Computed values

MnCo₃ (Fm3̄m)
functional: a search for other structures (r2SCAN, from learned potentials' guesses)
relative energy of the lowest competing CSP structure (this crystal = 0): -30 meV per atom